DFT results

With r2SCAN+U, we obtain for ZnNiGeO4 (space group P4122) a valence-band hole effective mass within the ab plane of 12 m_0 and a hole effective mass along the c axis of 2.9 m_0.

Calculations on lithium hexafluorobismuthate (LiBiF6) (space group #148) with r²SCAN yield a valence-band hole effective mass within the ab plane of 11 m_0 and a hole effective mass along the c axis of 16 m_0.